Computed values

Q: What does dielectric-dependent PBE0 give for 4H-SiC with a Ta$_{0.6}$Ho$_{0.4}$O$_{2.1}$ overlayer (remark: a learned potential made the glass; 4f levels left out)?
A: The theoretical E$_{g}$,ins is 5.858 eV.

Task: estimate the dielectric-dependent PBE0 result for InGaAs$_{2}$ with a Ta$_{2}$O$_{5}$ overlayer (remark: a learned potential made the glass; this method failed its lab check).
Answer: theoretical E$_{g}$,ins 5.679 eV